DFT results

Crystal; Symmetry; Method; Im ε_inter at ħω = 0.5 eV; Im ε_inter at ħω = 0.75 eV; Im ε_inter at ħω = 1 eV; Im ε_inter at ħω = 1.25 eV; Im ε_inter at ħω = 1.5 eV; Im ε_inter at ħω = 2 eV
MnPt2Cu; I4/mmm, #139; r²SCAN; 75; 52; 37; 31; 24; 20